Calculated properties

NbCo2Ni [R-3m]; r²SCAN; unit cell volume (hexagonal axes, Z = 9): 428.0 Å³; volume per atom: 11.89 Å³
NaLi7O4 [R-3m]; r²SCAN; conventional cell volume (hexagonal axes, 72 atoms): 634.3 Å³
NaLaLiInCl6 [R3]; HSE06; unit cell volume (hexagonal axes): 869.8 Å³; number of formula units Z: 3
K3TaS4 [P-43m]; PBEsol; unit cell volume (Z = 1): 454.1 Å³; volume per atom: 56.76 Å³
TaTiHf4Nb2Si8 [Cmmm]; PBEsol; volume of the unit cell (32 atoms): 512.5 Å³
Sc4IrCu2Al [R-3m]; r²SCAN; unit cell volume (hexagonal axes, Z = 3): 421.2 Å³
Mg2TiSiO6 [R3]; r²SCAN+D3(BJ); volume of the conventional unit cell (hexagonal axes): 280.8 Å³; number of atoms in the cell: 30
demicheleite-(Cl) (bismuth sulfochloride); rVV10; cell volume V (Z = 4): 316.6 Å³
TaAlF5 [Immm]; PBE+D3(BJ); volume of the conventional unit cell: 189.4 Å³; number of atoms in the cell: 14
Ba2Ir2Cd [Immm]; r²SCAN; unit cell volume (Z = 2): 263.8 Å³; volume per atom: 26.38 Å³
SnGe3S2Se2 [R3m]; HSE06; cell volume (hexagonal axes): 560.7 Å³; number of formula units Z: 3
CdHg3S4 [P-43m]; optB88-vdW; volume of the conventional unit cell: 213.0 Å³; number of formula units Z: 1
MgHgS2 [Pmn2_1]; PBEsol; cell volume V: 191.3 Å³; number of formula units Z: 2; volume per atom: 23.91 Å³
PbZnS2 [P-6m2]; PBEsol; cell volume: 102.0 Å³; number of atoms in the cell: 4
Se [C2]; PBE+D3(BJ) (remark: doubtful: it relaxed to a cell whose proportions differ from the given one's by over 8%); unit cell volume (6 atoms): 146.6 Å³
Nb4ZnGeC2 [P-6m2]; PBEsol; volume of the unit cell (Z = 1): 113.3 Å³
CdHg3Zn2S6 [P3m1]; r²SCAN; conventional cell volume: 283.7 Å³; number of formula units Z: 1
cadmium stannate [Pbam]; PBE+D3; volume of the conventional unit cell (Z = 2): 183.7 Å³
MgCoF6 [P-31c]; r²SCAN+U; volume of the conventional unit cell: 174.6 Å³; number of atoms in the cell: 16; volume per atom: 10.91 Å³
Sr4Mg4Ga3Sn [Pm]; LDA; unit cell volume: 313.9 Å³; number of formula units Z: 1
Cu2GaSe3 [Cc]; r²SCAN; unit cell volume (24 atoms): 510.5 Å³
PbCd2Cl6 [P-31m]; r²SCAN+rVV10; unit cell volume (9 atoms): 242.0 Å³
Hf2ZrSe6 [P-3m1]; PBE+D3(BJ); cell volume V: 218.3 Å³; number of atoms in the cell: 9; volume per atom: 24.26 Å³
CuCoNi2Al4 [Pmmm]; PET-OMat-S (machine-learned potential); volume of the unit cell (Z = 1): 97.67 Å³